the Re2FeNi12Rh8B6 (111) surface (#225) (slab: large) was studied in r2SCAN meta-GGA, where its adsorption energy of H2O by r2SCAN equals -0.60 eV, its adsorption energy of NH3 by r2SCAN equals -1.06 eV and its adsorption energy of H2O less that of NH3 by r2SCAN equals 0.45 eV. Within r2SCAN meta-GGA, the Mo3OsPt2 (103) surface (#123) is found to have an adsorption energy of H2O by r2SCAN of -0.78 eV, an adsorption energy of NH3 by r2SCAN of -1.14 eV and an adsorption energy of H2O less that of NH3 by r2SCAN of 0.36 eV.